Calculated properties

matlockite-type europium oxide chloride by r2SCAN => zz component of the O electric-field-gradient tensor in its principal axis system -2.06 ×10²¹ V/m², quadrupole asymmetry parameter for oxygen 0.00, O quadrupolar coupling constant C_Q (absolute value) 1.28 MHz, highest NQR transition frequency for O 0.383 MHz, zz component of the Cl electric-field-gradient tensor in its principal axis system -1.37 ×10²¹ V/m², quadrupole asymmetry parameter for chlorine 0.00